First-principles data

## orthorhombic Ti8FeGa2 (Immm, orthorhombic)
DFT-r2SCAN results
unit cell volume (22 atoms): 353.1 Å³